r2SCAN+rVV10 with HSE06 band edges run on trigonal MgCdTe₂ (P3m1), point defect Cd_Te, site 1a at 0 0 0.63, in the growth that favours it most finished: E_f(q = +2, EF = E_VBM) = 0.01 eV, E_f(q = +1, EF = E_VBM) = 1.15 eV, E_f(q = 0, EF = E_VBM) = 2.35 eV, E_f(q = -1, EF = E_VBM) = 4.48 eV, E_f(q = -2, EF = E_VBM) = 6.81 eV, E_f(q = -3, EF = E_VBM) = 9.59 eV
r2SCAN+rVV10 with HSE06 band edges run on orthorhombic Sr₅Al₂Sb₆ (Pnma), point defect C_Sb, site 8d at 0.17 0.56 0.17, in the growth that favours it most finished: E_f(q = +1, EF = E_VBM) = 3.62 eV, E_f(q = 0, EF = E_VBM) = 3.14 eV, E_f(q = -1, EF = E_VBM) = 3.16 eV